Calculated properties

| Formula | Symmetry | Theory | Result |
|---|---|---|---|
| Rb2VAs2 | Ibam | r2SCAN with spin–orbit coupling | vanadium orbital moment m$_{orb}$ for S ∥ c -0.039 μB |
| Y$_{2}$CuPdO$_{6}$ | P2$_{1}$/c | r2SCAN with spin–orbit coupling | Cu orbital moment for magnetization along [0.64 0 1] 0.010 μB; Pd orbital moment for magnetization along [0.64 0 1] 0.000 μB; orbital magnetic moment of copper with spins along the b axis 0.056 μB; orbital magnetic moment of palladium with spins along the b axis 0.003 μB |
| VNiPd$_{6}$ | P4/mmm | r2SCAN with spin–orbit coupling | nickel orbital moment m$_{orb}$ for S ∥ c 0.082 μB; Ni orbital magnetic moment (spin quantization axis along a) 0.098 μB |
| ScInCrCl$_{6}$ | C2 | r2SCAN with spin–orbit coupling | Cr orbital moment for magnetization along [1 0 −0.71] -0.029 μB |
| Mg2TiFeRh4 | P4/mmm | r2SCAN with spin–orbit coupling | titanium orbital moment m$_{orb}$ for S ∥ c -0.004 μB; Ti orbital magnetic moment (spin quantization axis along a) -0.006 μB |
| Rb$_{2}$NiMnS$_{4}$ | Fddd | r2SCAN with spin–orbit coupling | orbital magnetic moment of nickel with spins along the b axis 0.071 μB |
| ThCr2Si2-type SrCo$_{2}$P$_{2}$ | - | r2SCAN with spin–orbit coupling | cobalt orbital moment m$_{orb}$ for S ∥ c 0.007 μB |
| Mg$_{2}$CrTiN$_{4}$ | P2/m | r2SCAN with spin–orbit coupling | orbital magnetic moment of chromium with spins along the b axis -0.023 μB |
| Sc$_{4}$Co$_{2}$NiIr | R-3m | r2SCAN with spin–orbit coupling | nickel orbital moment m$_{orb}$ for S ∥ c 0.037 μB; Ni orbital magnetic moment (spin quantization axis along a) 0.038 μB; Ir orbital magnetic moment (spin quantization axis along a) 0.035 μB |
| Zn$_{2}$CrN$_{3}$ | Cmc2$_{1}$ | r2SCAN with spin–orbit coupling | orbital magnetic moment of chromium with spins along the b axis -0.011 μB; chromium orbital moment m$_{orb}$ for S ∥ c -0.012 μB |
| ScCrF$_{6}$ | Fm-3m | r2SCAN with spin–orbit coupling | chromium orbital moment m$_{orb}$ for S ∥ c -0.028 μB; Cr orbital magnetic moment (spin quantization axis along a) -0.028 μB |
| Hf2Co2Pt | P4/mbm | r2SCAN with spin–orbit coupling | cobalt orbital moment m$_{orb}$ for S ∥ c 0.043 μB; Hf orbital magnetic moment (spin quantization axis along a) -0.005 μB; Co orbital magnetic moment (spin quantization axis along a) 0.062 μB |
| V$_{6}$CoRu$_{5}$ | Immm | r2SCAN with spin–orbit coupling | Co orbital magnetic moment (spin quantization axis along a) 0.044 μB; orbital magnetic moment of cobalt with spins along the b axis 0.044 μB |
| MnCo2CuN | P4/mmm | r2SCAN with spin–orbit coupling | Cu orbital magnetic moment (spin quantization axis along a) 0.008 μB; N orbital magnetic moment (spin quantization axis along a) 0.002 μB |
| Y$_{2}$Cr$_{2}$Ge$_{2}$C | C2/m | r2SCAN with spin–orbit coupling | Cr orbital moment for magnetization along [0.27 0 1] -0.016 μB |
| ZrMnRhIr | F-43m | r2SCAN with spin–orbit coupling | Mn orbital magnetic moment (spin quantization axis along a) 0.018 μB; Rh orbital magnetic moment (spin quantization axis along a) 0.023 μB; Ir orbital magnetic moment (spin quantization axis along a) 0.039 μB |
| CaCu5-type LaCo$_{5}$ | - | r2SCAN with spin–orbit coupling | lanthanum orbital moment m$_{orb}$ for S ∥ c -0.022 μB; La orbital magnetic moment (spin quantization axis along a) -0.012 μB |
| YCo3Al2 | P6/mmm | r2SCAN with spin–orbit coupling | cobalt orbital moment m$_{orb}$ for S ∥ c 0.077 μB; Co orbital magnetic moment (spin quantization axis along a) 0.066 μB |